Calculated properties

Compound & Symmetry & Case & Method & Remark & Result \\
\hline
Fr$_{4}$RuO$_{4}$ & #87 & - & r2SCAN+rVV10 & - & field gradient Vzz (O) -1.72 ×10²¹ V/m²; field gradient's asymmetry (O) 0.96; quadrupole coupling size (O) 1.07 MHz; highest NQR line (O) 0.284 MHz \\
cubic PdCu$_{3}$(100) grown on cubic zinc selenide (100) & - & - & r2SCAN+rVV10 & this method failed a lab check: work of separation & work of separation 1.70 J/m² \\
La$_{3}$Np$_{2}$O$_{10}$ & #2 & - & r2SCAN+U & - & mean Bader charge (La) 2.17 e; mean Bader charge (Np) 2.79 e; mean Bader charge (O) -1.21 e \\
YMg8Ni4 & I4/mmm & - & r2SCAN meta-GGA & - & field gradient Vzz (Y) 2.62 ×10²¹ V/m²; field gradient's asymmetry (Y) 0.00; field gradient Vzz (Ni) -3.22 ×10²¹ V/m²; field gradient's asymmetry (Ni) 0.35; quadrupole coupling size (Ni) 12.6 MHz; highest NQR line (Ni) 6.43 MHz \\
demicheleite-(Br) (BiSBr) & - & temp. 300 K & r2SCAN+rVV10 & - & median speed (heat carriers along the best direction) 1.3 km/s; median lifetime (heat carriers along the best direction) 6.7 ps \\
cubic scandium trialuminide (100)/trigonal SrMg$_{2}$Sb$_{2}$(0001) & - & - & r2SCAN+rVV10 with HSE06 band edges & this method failed a lab check: a barrier's change between two metals on one substrate & electron barrier 0.56 eV; hole barrier 0.74 eV \\
C$_{8}$H$_{20}$N$_{2}$NiO$_{6}$ & #14 & - & r2SCAN+rVV10 shifted to the HSE06 gap & - & refractive index at long wavelengths 1.55; electronic permittivity 2.41; refractive index at 589 nm 1.56; birefringence at long wavelengths 0.036; birefringence at 589 nm 0.037; Abbe number 73 \\
MgAl$_{2}$SiN$_{4}$ & #7 & - & HSE06 hybrid DFT & - & least vertical distance from the electrons' band to the next, near its edge, in HSE06, up to 5 eV 1.19 eV \\
AlGa$_{3}$N$_{2}$P$_{2}$ & #156 & - & DFT (PBEsol) & - & elastic constant C44 46.17 GPa; Poisson's ratio (Hill average) 0.285; Vickers hardness (empirical estimate) 8.414 GPa; longitudinal speed of sound in a polycrystal 6.529 km/s; transverse speed of sound in a polycrystal 3.578 km/s; elastic Debye temperature 475.8 K \\
Y$_{3}$Ru & #62 & - & r2SCAN meta-GGA & - & electrons per atom (filled shells, Y 4d) 2.0; band centre from the Fermi level (filled shells, Y 4d) -1.61 eV; electrons per atom (filled shells, Ru 4d) 7.6; band centre from the Fermi level (filled shells, Ru 4d) -2.06 eV \\
Al$_{6}$WO$_{12}$ & #148 & - & HSE06 hybrid DFT & - & magnetic moment 0.00 μB per atom \\
K$_{2}$NiTiS$_{4}$ & #15 & - & HSE06 hybrid DFT & - & computed band gap 2.41 eV \\
(100)-oriented ZrGaSe surface & #129 & 9.1 Å thin film & DFT-LDA & - & work function 4.46 eV \\
Mg$_{2}$NiO$_{3}$ & #164 & - & r2SCAN+U & - & rms displacement along one axis at 0 K (Mg) 0.047 Å; rms displacement along one axis at 0 K (Ni) 0.037 Å; rms displacement along one axis at 0 K (O) 0.051 Å \\
K$_{4}$NpS$_{5}$ & #87 & - & r2SCAN+rVV10 & - & electron effective mass 3.60 electron masses \\
Be$_{2}$SeS & #122 & H$_{\mathrm{i}}$, under the most favorable growth conditions for the defect & r2SCAN with HSE06 band edges & - & formation energy with Fermi level in mid gap 2.71 eV \\